At the PBE+D3(BJ) level, Al1 B3 P4 in Imm2 shows a conventional cell volume (Z = 2) of 269.2 Å³.
According to MACE-MPA-0 (machine-learned potential), Pb3 S1 Te2 in C2/m has a unit cell volume of 391.6 Å³, a number of atoms in the cell of 12 and a volume per atom of 32.63 Å³.
At the optB88-vdW level, As1 Br1 Hg3 S4 in P63mc shows a cell volume V of 464.6 Å³ and a number of atoms in the cell of 18.
According to DFT-PBEsol, Cd1 Mg1 O6 Ti2 in R3 has a unit cell volume (hexagonal axes) of 324.0 Å³ and a number of formula units Z of 3.
According to r2SCAN+rVV10, B6As3S in P-3m1 has a cell volume (Z = 2) of 294.2 Å³.
According to PET-OMAD-S (machine-learned potential), tetragonal LaC2 in I4/mmm has a conventional cell volume (6 atoms) of 99.41 Å³.
According to DFT-r2SCAN, Hf4Zr2AlGa in Pmm2 has a unit-cell volume of 165.6 Å³ and a number of formula units Z of 1.
According to SevenNet-l3i5 (machine-learned potential), InAl5As3P3 in P3m1 has a unit cell volume of 275.1 Å³, a number of atoms in the cell of 12 and a volume per atom of 22.93 Å³.
At the DFT-PBE level, Au1 B1 S2 in I-42d shows a unit-cell volume (Z = 4) of 259.7 Å³ and a volume per atom of 16.23 Å³.
According to DFT-r2SCAN, Au5Bi2 in C2/m has a volume of the unit cell (28 atoms) of 607.0 Å³.
At the DFT-r2SCAN level, Cr1 F6 Li1 Tl2 in Fm-3m shows a conventional cell volume of 553.6 Å³ and a number of formula units Z of 4.
According to r2SCAN+rVV10, anti-Ruddlesden–Popper Ca4As2O in I4/mmm has a cell volume V of 313.2 Å³, a number of formula units Z of 2 and a volume per atom of 22.37 Å³.
According to DFT-HSE06, Ag3 P1 Se4 in Pmn21 has a unit cell volume (16 atoms) of 405.0 Å³ and a volume per atom of 25.31 Å³.
According to DFT-r2SCAN, K1 Ni2 Se3 in R-3m has a cell volume (hexagonal axes) of 826.2 Å³ and a number of formula units Z of 6.
At the MACE-MPA-0 (machine-learned potential) level, Ag1 Ca2 S4 Sc1 in P2/m shows a volume of the unit cell (8 atoms) of 170.6 Å³.
According to DFT-PBE, Ag1 Cu1 Ni1 Pt1 in Pmmm has a volume of the unit cell of 55.93 Å³ and a number of atoms in the cell of 4.
According to DFT-r2SCAN, Al4 Co3 in I4/mmm has a cell volume of 175.7 Å³, a number of atoms in the cell of 14 and a volume per atom of 12.55 Å³.
According to DFT-PBEsol, F6 Rh1 Sb1 in R-3 has a unit cell volume (hexagonal axes, Z = 3) of 355.2 Å³ and a volume per atom of 14.80 Å³.
At the DFT-r2SCAN level, Hf3TaNi2 in Fd-3m shows a unit cell volume (Z = 16) of 1661 Å³.
According to DFT-PBEsol, Ga4 Ge1 Sn3 in I-42m has a volume of the conventional unit cell of 343.8 Å³, a number of formula units Z of 2 and a volume per atom of 21.49 Å³.
At the DFT-r2SCAN level, Cr4 Se8 Si1 in F-43m shows a unit cell volume (52 atoms) of 1128 Å³.
At the DFT-r2SCAN level, Ac3 Cu4 Ge4 in Immm shows a conventional cell volume of 476.3 Å³ and a number of atoms in the cell of 22.
At the r2SCAN+rVV10 level, Ba1 In2 Te4 in Cccm shows a cell volume of 1057 Å³ and a number of formula units Z of 4.
According to DFT-r2SCAN, Au1 Cu2 Ga1 Sc4 in R-3m has a unit cell volume (hexagonal axes, 24 atoms) of 433.4 Å³.